DFT results

1. monoclinic MgCd2Te3 in Cc, tellurium-on-cadmium antisite defect, site 4a at 0.0 0.42 0.0, in the growth that favours it most: r2SCAN+rVV10 with HSE06 band edges defect formation energy ΔH_D,q (q = +2, E_F = E_V) 0.88 eV, defect formation energy ΔH_D,q (q = +1, E_F = E_V) 1.11 eV, defect formation energy ΔH_D,q (q = 0, E_F = E_V) 1.76 eV, defect formation energy ΔH_D,q (q = -1, E_F = E_V) 3.21 eV, defect formation energy ΔH_D,q (q = -2, E_F = E_V) 4.75 eV
2. MoB2(10-14)/Ba2Bi2O5(100): r2SCAN+rVV10 minimum atom–atom distance between film and substrate 1.41 Å, interface dipole (ID) 1.42 eV
3. Ca2MgCu4 in I4/mcm, (101) surface, 15.0 Å film: HSE06 D(E) averaged from about 0.2 eV below to about 0.2 eV above E_F 0.388 states/eV per atom
4. Na2CeN2 in P-3m1: r2SCAN+rVV10 formation energy per atom -0.78 eV/atom
5. orthorhombic Y3BiO7 in Cmcm: r2SCAN (remark: without LO-TO splitting) highest phonon wavenumber at q = 0 (without LO–TO splitting) 720 cm^-1
6. hexagonal Pd5Al in P-62m: r2SCAN optical absorption per unit volume of a small spherical particle in water between 400 and 700 nm 18 μm²/μm³, optical absorption per unit volume of a small spherical particle in water between 700 and 1350 nm 4.1 μm²/μm³
7. Zn4S2SeTe in P-4m2: r2SCAN+D3(BJ)-ATM mean atomic volume 22.2 Å³/atom
8. orthorhombic HfSi3CGe3 in Pmm2: r2SCAN mean atomic volume 19.5 Å³/atom
9. trigonal MnAlIrO6 in P-31c: HSE06 theoretical bandgap E_g for a single spin orientation 3.26 eV
10. CsYCdSe3 in Cmcm, holes: r2SCAN+SOC max. power factor/τ (T = 300 K) 6.2 ×10¹⁰ W/(m K² s), max. power factor/τ (T = 600 K) 14 ×10¹⁰ W/(m K² s), max. power factor/τ (T = 900 K) 21 ×10¹⁰ W/(m K² s)
11. Nb3I7Br in Cm: r2SCAN+rVV10 theoretical E_g (monolayer) 0.49 eV, theoretical single-layer minimum direct E_g (same spin channel) 0.70 eV, theoretical SOC-included band gap E_g of the monolayer 0.48 eV
12. Cu9O8(O2) in P-1: r2SCAN+U+rVV10 magnetic moment 0.00 μB per atom